Computed values

Task: estimate the r²SCAN result for HfZr2AuN (P4/mmm, No. 123).
Answer: states at Fermi level with spin-orbit coupling 0.55 per eV per atom

Task: estimate the r²SCAN with HSE06's shift result for a-Hf0.59La0.41Ox (remark: a learned potential made the glass).
Answer: calculated Tauc gap 5.318 eV and refractive index at 633 nm 2.073

Task: estimate the optPBE-vdW result for the (001) surface of La3Bi2Te (Immm) (13.8 Å film).
Answer: work function 3.57 eV

Task: estimate the r²SCAN result for a (110) slab of TlSe-type InGaTe2.
Answer: surface energy 0.14 J/m2

Q: What does r²SCAN give for SrRh2SiP (I4mm, No. 107)?
A: The electrons per atom (filled shells, Rh 4d) is 8.4, the band centre from the Fermi level (filled shells, Rh 4d) is -3.61 eV, the electrons per atom (filled shells, Si 3p) is 2.8, the band centre from the Fermi level (filled shells, Si 3p) is -4.01 eV, the electrons per atom (filled shells, P 3p) is 3.8 and the band centre from the Fermi level (filled shells, P 3p) is -4.64 eV.

Q: What does DD-r²SCANH give for a neutral hydrogen vacancy in Rb2KCoH6 (Fm-3m, No. 225) (periodic cell with 40 atoms)?
A: The calculated widest gap near the Fermi level is 4.435 eV, the calculated gap between filled and empty levels is 4.435 eV, the net spin moment of the cell is 1 μB and the largest spin moment on one atom is 0.799 μB.

Q: What does GGA-PBEsol give for YNi3B2 (P6/mmm, No. 191) (lattice parameters set to YRh3B2 values)?
A: The bulk modulus is 88 GPa.

Q: What does HSE give for the complex formed by a carbon interstitial and a sulfur-on-carbon substitution in 4H-SiC (remark: S_C–C_i(0) has rearranged away from the named sites)?
A: The transition level above valence band (+1/0) is 1.02 eV and the transition level below conduction band (+1/0) is 2.12 eV.

Q: What does r²SCAN+rVV10 give for K4Ru2OCl10 (I4/mmm, No. 139)?
A: The nearest neighbours (Ru–O) is 1.78 Å, the nearest neighbours (Ru–Cl) is 2.32 Å and the nearest neighbours (K–Cl) is 3.15 Å.

Task: estimate the HSE result for InGaSbP (P4/nmm).
Answer: energy of formation 0.09 eV/atom

Q: What does r²SCAN+U give for SrMg14FeO16 (Pmmm, No. 47) (T/K = 300)?
A: The lattice thermal conductivity is 2.9 W/(m K), the isotopically pure lattice thermal conductivity is 2.9 W/(m K), the lattice thermal conductivity in 100 nm grains is 2.5 W/(m K), the lattice thermal diffusivity is 0.90 mm²/s, the isochoric heat capacity is 3.21 MJ/(m³ K) and the heat capacity weighted anharmonic linewidth percent of frequency is 7.2.

Q: What does r²SCAN+rVV10 give for Tl5LaBr8 (I-4, No. 82)?
A: The energy above hull is 16 meV/atom, the cohesive energy is 3.33 eV/atom, the density is 6.63 g/cm³ and the formation energy with spin-orbit coupling is -1.276 eV/atom.

Q: What does SevenNet-l3i5 (machine-learned potential) give for MnFe7 (Fm-3m)?
A: The lowest optical phonon at the zone centre (negative if imaginary) is -118.4 cm⁻¹.

Q: What does CHGNet 0.3.0 (machine-learned potential) give for a (11-20) slab of TbAl2Ge2 (P-3m1, No. 164) (8.4 Å thick film)?
A: The surface energy is 0.58 J/m2.

Task: estimate the HSE result for a substitutionally disordered alloy of Hf0.111Zr0.889Se2 (P-3m1, No. 164).
Answer: calculated band gap with spin-orbit coupling 0.83 eV, least direct gap at the points calculated 1.84 eV and calculated gap bowing 0.08 eV

Q: What does r²SCAN give for CoPt3 (C2/m, No. 12)?
A: The permittivity at 633 nm (ε1) is -17 and the permittivity at 633 nm (ε2) is 25.